Simulation summary

compound & symmetry & functional & remark & result \\
\hline
Ag$_2$HgGeTe$_2$Se$_2$ & C2, no. 5 & r²SCAN+rVV10 & - & volume of the conventional unit cell (Z = 2) 454.6 Å³ \\
Zr$_2$PdIn intermetallic & P4/mmm, no. 123 & r²SCAN & - & volume of the unit cell (4 atoms) 80.24 Å³; volume per atom 20.06 Å³ \\
BiCu(CO$_3$)$_2$ & P2$_1$/c, no. 14 & r²SCAN+rVV10 & - & volume of the conventional unit cell 497.6 Å³; number of formula units Z 4 \\
clinocervantite (SbO$_2$) & - & GGA-PBE & - & unit-cell volume 330.6 Å³; number of atoms in the cell 24; volume per atom 13.78 Å³ \\
barium cobalt aluminum oxide Ba$_2$CoAlO$_5$ & Imma, no. 74 & PBE+U & - & unit-cell volume (Z = 4) 505.4 Å³ \\
B2 AlRu & - & WC & - & cell volume V (2 atoms) 26.63 Å³ \\
wurtzite SiGe & - & SCAN & - & volume of the unit cell 84.37 Å³; number of atoms in the cell 4 \\
monoclinic L-histidine (C$_6$H$_9$N$_3$O$_2$) & - & rVV10 & - & unit cell volume (40 atoms) 346.3 Å³ \\
fluorite-type RaF$_2$ & - & HISS & - & volume of the conventional unit cell (12 atoms) 259.9 Å³ \\
KSrBi2 & C2/m & r²SCAN & - & volume of the unit cell (Z = 4) 654.6 Å³ \\
barium gallium nitride Ba$_6$Ga$_5$N & R$\bar{3}$c, no. 167 & r²SCAN & - & unit-cell volume (hexagonal axes) 2269 Å³; number of formula units Z 6 \\
HfNbO4 & R-3m & GGA-PBEsol & - & volume of the conventional unit cell (hexagonal axes, 36 atoms) 369.4 Å³ \\
hexagonal Li$_3$P & P6$_3$/mmc, no. 194 & GGA-PBEsol & doubtful & cell volume (Z = 2) 114.7 Å³; volume per atom 14.34 Å³ \\
hafnium titanium niobium nitride HfTi$_3$Nb$_2$N$_6$ & P3m1, no. 156 & MACE-MPA-0 (machine-learned potential) & - & cell volume 124.6 Å³; number of formula units Z 1 \\
platinum nickel silicide PtNiSi$_2$ & Pmn2$_1$, no. 31 & MACE-MPA-0 (machine-learned potential) & - & cell volume V (8 atoms) 110.4 Å³ \\
La2OsIrSi4 & Amm2 & GGA-PBEsol & - & cell volume V (16 atoms) 298.7 Å³ \\